DFT results

monoclinic Cr1 F8 H2 K2 (P21/c, monoclinic) / r²SCAN+U and HSE06 / wavenumber of the most intense infrared band: 3039 cm⁻¹ / intensity of the strongest IR band: 2516 km/mol / summed IR intensity ΣI_IR: 7864 km/mol / maximum polar LO phonon wavenumber: 3096 cm⁻¹
monoclinic barium magnesium pyrophosphate (BaMgP2O7) (P21/c, monoclinic) / r²SCAN / P a-axis RMS displacement at 298 K: 0.078 Å / rms displacement of P along the b axis at 298 K: 0.069 Å / 298 K rms displacement ⟨u_c²⟩^(1/2) of phosphorus atoms: 0.081 Å / O a-axis RMS displacement at 298 K: 0.109 Å / rms displacement of O along the b axis at 298 K: 0.097 Å / 298 K rms displacement ⟨u_c²⟩^(1/2) of oxygen atoms: 0.108 Å
tetragonal Al2 Ir1 O6 (P42/mnm, tetragonal), (001) face, terminated by AlO2 over IrO2 / r²SCAN / surface energy: 2.08 J/m^2
monolayer WSSe (S side down) in contact with Nb (100) / r²SCAN+rVV10 (remark: the sheet didn't stay whole) / unrelaxed work of separation W_sep: 3.750 J/m^2 / interfacial separation d_int: 2.045 Å / contact work function: 3.634 eV / ΔE_vac on adding the sheet: 0.412 eV
monoclinic Ba2 Ca1 F8 (C2/m, monoclinic) / r²SCAN / mean-field critical temperature: 844 K / paramagnetic Curie–Weiss temperature: 755 K / energy width of the spin-wave spectrum: 2520 meV
tetragonal Cu1 Hf1 Pd1 (P4/mmm, tetragonal), (110) face, film thickness 9.5 Å / GGA-PBEsol / density of states within about 0.2 eV of the Fermi energy: 0.536 states/eV per atom
monoclinic Ca1 Mg3 Zn3 (P21/m, monoclinic) / r²SCAN / optical dielectric constant (real part, 633 nm): -14 / imaginary permittivity ε″ at 633 nm: 20
orthorhombic LaCrO3 (001)/cubic AlP (110) interface / r²SCAN+rVV10 / work of separation: 1.93 J/m^2 / shortest distance across the interface: 1.80 Å / interface dipole: -1.64 eV